crystal  space group  case  theory  remark  result
NbMoS2Se2  C2/m  sheet, 1 layer  vdW-DF-cx  doubtful  work function 5.9 eV
ScTi₈B₁₈  P6/mmm, no. 191  point defect Oᵢ  r²SCAN  -  binding energy of one added O atom -1.69 eV; volume that one added O atom takes up 11.0 Å³; change of the cell's net moment with one O atom added 0.00 μB
PdAsS  P2₁3, no. 198  -  r²SCAN+SOC  doubtful: it includes the strain energy of another functional's geometry  formation energy -0.4 eV/atom
CuAuSn₃  P1̄, no. 2  -  r²SCAN  -  states at Fermi level with spin-orbit coupling 0.42 per eV per atom
Pt₅Ge  C2/m, no. 12  -  r²SCAN  -  reflectance (450 nm) 58 %; reflectance (550 nm) 65 %; reflectance (633 nm) 67 %; reflectance (650 nm) 67 %
C₄H₅N₉Zn  P2₁/c, no. 14  point defect V_H, defect on 4e at 0.15, 0.63, 0.75, at the chemical potentials of the phases the host would decompose to  r²SCAN+rVV10 with HSE06 band edges  -  formation energy with Fermi level in mid gap 0.94 eV
Zn₂(OH)₃Cl  Pnma, no. 62  -  r²SCAN  -  mean electron effective mass 0.37 m_e
C₁₆H₁₂CdCl₂N₄O₂  C2/c, no. 15  (101̄) slab, outermost layer H, subsurface H (out of CH), a half-occupied layer of C, C (out of CH), H (out of CH), a half-occupied layer of C, C (out of CH), H and C  r²SCAN+rVV10  -  outer atoms move out from slab middle (H) 0.04 Å
Rb₂LaBiTe₂S₂  P2/m, no. 10  -  CAM-B3LYP  -  volume 36 Å³/atom
Ge₃TeSe₂  P2₁/m, no. 11  p-type carriers  r²SCAN with spin–orbit coupling  The undoped crystal's own electrons and holes change the coefficient by 10 μV/K or more up to 10¹⁸ per cm³ at 300 K, up to 10¹⁹ at 600 K and up to 10²⁰ at 900 K, and the second set's often at heavier doping and lower temperature too. Those values, of which some even have their sign reversed, hang on the gap, and on giving electrons and holes the same relaxation time. r2SCAN usually makes a gap too narrow. HSE06 gives these bands a gap of 0.42 eV  highest power factor over relaxation time (300 K) 4.9 ×10¹⁰ W/(m K² s); highest power factor over relaxation time (600 K) 9.5 ×10¹⁰ W/(m K² s); highest power factor over relaxation time (900 K) 12 ×10¹⁰ W/(m K² s)
La3Pd2NiSn3  P-62m  -  SevenNet-0 (machine-learned potential)  -  shear modulus (Hill average) 16.15 GPa; Young's modulus (Hill average) 45.51 GPa; elastic constant C11 109.8 GPa; elastic constant C12 72.72 GPa; elastic constant C13 75.06 GPa; elastic constant C33 92.44 GPa
Cs2AcIO6  R-3m  -  r²SCAN  -  mean Bader charge (Cs) 0.87 e; mean Bader charge (Ac) 2.30 e; mean Bader charge (I) 3.61 e; mean Bader charge (O) -1.27 e
WTeSe/HfSeS van der Waals heterostructure  -  -  r²SCAN+rVV10 with HSE06 band edges  -  electron barrier from the lower sheet into the upper 0.794 eV
Ca₂BiCrO₆  P2₁/m, no. 11  -  r²SCAN+U shifted to the HSE06 gap  -  refractive index at long wavelengths 2.23; electronic permittivity 4.95; refractive index at 589 nm 2.48; birefringence at long wavelengths 0.094; birefringence at 589 nm 0.197; onset of direct absorption at 1 per μm 2.14 eV
BaCa2ZnSe4  Cmcm  -  r²SCAN+rVV10  -  nearest neighbours (Zn–Se) 2.41 Å; nearest neighbours (Ca–Se) 2.89 Å; nearest neighbours (Ba–Se) 3.28 Å
CrGeAl₂  I4/mmm, no. 139  shear strain of +5.4% between the [100] and [001] directions  PBEsol+DMFT  -  largest lasting moment of a d shell in the paramagnet 1.828 μB; largest instantaneous moment of a d shell 2.570 μB